First-principles data

compound & symmetry & functional & result \\
\hline
ordered Rb$_{3}$AuI$_{1.5}$Cl$_{0.5}$ & C2/m & r²SCAN+rVV10 & nearest-neighbour Rb–Cl distance 3.34 Å; nearest-neighbour Rb–Au distance 3.45 Å; nearest-neighbour Rb–I distance 3.59 Å \\
TaMnFeIr & F-43m & r2SCAN & nearest-neighbour Mn–Fe distance 2.64 Å; nearest-neighbour Mn–Ir distance 2.64 Å; nearest-neighbour Ta–Fe distance 2.64 Å \\
orthorhombic carnegieite NaAlSiO$_{4}$ & - & r2SCAN & nearest-neighbour Si–O distance 1.62 Å; nearest-neighbour Al–O distance 1.74 Å; nearest-neighbour Na–O distance 2.33 Å \\
Fr$_{3}$Ge$_{2}$Cl$_{7}$ & I4/mmm & r²SCAN+rVV10 & nearest-neighbour Ge–Cl distance 2.61 Å; nearest-neighbour Fr–Cl distance 3.53 Å \\
KMnBr3 & Pnma & r²SCAN+U+rVV10 & nearest-neighbour Mn–Br distance 2.58 Å; nearest-neighbour K–Br distance 3.33 Å \\
MnHgBaCl4 & P21/m & r²SCAN+U+rVV10 & nearest-neighbour Mn–Cl distance 2.33 Å; nearest-neighbour Hg–Mn distance 2.94 Å; nearest-neighbour Ba–Cl distance 3.06 Å \\
KAl2O2(PO4) & C2/c & r2SCAN & nearest-neighbour P–O distance 1.53 Å; nearest-neighbour Al–O distance 1.78 Å; nearest-neighbour K–O distance 2.65 Å \\
Li4CrW3O12 & P1 & r²SCAN+U & nearest-neighbour W–O distance 1.81 Å; nearest-neighbour Li–O distance 1.94 Å; nearest-neighbour Cr–O distance 1.96 Å \\